Calculated properties

NiIrSn4 (P4/mmm); r2SCAN meta-GGA; states at Fermi level with spin-orbit coupling 0.30 per eV per atom
Ta2IrB2 (P4/mbm); r2SCAN meta-GGA; states at Fermi level with spin-orbit coupling 0.56 per eV per atom; cohesive energy with spin-orbit coupling 7.53 eV/atom
Ce2Ir3Si5 (Ibam, orthorhombic); r2SCAN meta-GGA; states at Fermi level with spin-orbit coupling 0.58 per eV per atom
Zr2Pt3 (Cmcm, orthorhombic); r2SCAN meta-GGA; states at Fermi level with spin-orbit coupling 0.47 per eV per atom; cohesive energy with spin-orbit coupling 6.44 eV/atom